r²SCAN+rVV10 with HSE06 band edges gives Te on Zn's site in Zn3Te2Se (Cc) (site 4a at 0.03 0.42 0.02) a no-phonon line energy for hole trapping by the defect in charge state -1 of 1.32 eV, a Franck-Condon shift dFC for capture of a hole by a center of charge -1 of 0.46 eV, a ⟨ħω⟩ (h⁺ capture, initial q = -1) of 12 meV, a classical barrier for nonradiative hole capture in charge state -1 of 0.41 eV, a peak emission energy Eem for hole capture at charge -1 (if radiative) of 0.87 eV and a PL FWHM (300 K, hole capture, initial charge -1) of 0.37 eV.
r2SCAN meta-GGA predicts that Au2In2Bi (Cmc21) has an average Bader volume per Au atom of 23.5 Å³, an average Bader volume per In atom of 21.6 Å³ and an average Bader volume per Bi atom of 28.3 Å³.